DFT results

When Ba1 Ca1 [No. 129] is calculated with DFT (r2SCAN), the magnitude of C_Q(Ca) is 0.784 MHz and the highest nuclear quadrupole resonance frequency of calcium is 0.168 MHz. When B2 Ir2 La3 N3 [No. 139] is calculated with DFT (r2SCAN), the ρλ along the worst axis is 49.1 ×10⁻¹⁶ Ω m². We ran OFR2 on Cu3 Pt3 Rh2 [No. 21] (using the Rh2Ir3Pt3 cell parameters) and found that its density of states within about 0.2 eV of the Fermi energy is 1.328 states/eV per atom. When Br1 Cl2 Cs2 Cu2 I1 [No. 38] is calculated with DFT (PBEsol), the wavenumber of the lowest-lying optical phonon at the Brillouin zone centre (negative if imaginary) is 37.02 1/cm. When Mg2Au2Sb [P4/mbm] is calculated with DFT (r2SCAN), the ρλ along the worst axis is 16.0 ×10⁻¹⁶ Ω m². We ran DFT (r2SCAN) on Co3 Zn10 [No. 42] and found that its plasma frequency is 3.92 eV, its root-mean-square Fermi velocity is 4.94 ×10⁵ m/s, its ρλ is 24.9 ×10⁻¹⁶ Ω m², its lowest free-carrier plasma energy is 3.89 eV, its highest plasma frequency ω_p in any direction is 3.96 eV and its resistivity–mean free path product along the best axis is 24.1 ×10⁻¹⁶ Ω m². When La1 Pd2 Y3 [No. 26] is calculated with DFT (r2SCAN), the density of electronic states at ε_F is 0.95 per eV per atom. We ran r2SCAN+rVV10 on Ba2SiSe2S2 [P21/m] and found that its density of states effective mass for electrons is 2.3 m_e, its effective DOS N_c (T = 300 K) is 8.6e+19 per cm³, its energy separation to the next conduction band is 0.00 eV, its effective mass of holes is 1.5 m_e, its m_dh* is 2.4 m_e and its N_V (300 K) is 9.5e+19 per cm³.